Crystal & Symmetry & Case & Functional & Remark & Result \\
\hline
LiTaO$_3$ & Pnma, No. 62 & Ni dopant on a Li site & r2SCAN with HSE06 band edges & further charges may be stable & emission width at 300 K (electron capture at charge +2) 0.70 eV \\
Te$_2$O$_3$F$_2$ & P-1, No. 2 & Te self-interstitial & r2SCAN+rVV10 with HSE06 band edges & further charges may be stable & emission width at 300 K (hole capture at charge +1) 0.54 eV \\